Calculated properties

crystal, symmetry, system, method, lattice constant a [Å], lattice constant b [Å], lattice constant c [Å], density [g/cm³], mean distance to the nearest neighbour [Å], shortest distance from Sn to its first shell of neighbours [Å]
Sn3Si6C, Imm2, +1% biaxial strain in the (001) plane, r2SCAN, 3.945, 3.967, 28.12, 4.050, 2.356, 2.315